formula, space group, theory, "nanoparticle formation energy ΔEf at a size of 5 nm, using slab models relaxed only with a machine-learned interatomic potential [eV/atom]"
BaSr4Zn2HfN6, "P4/nmm, tetragonal", "PBEsol, with faces that a learned potential relaxed and DFT didn't", -0.723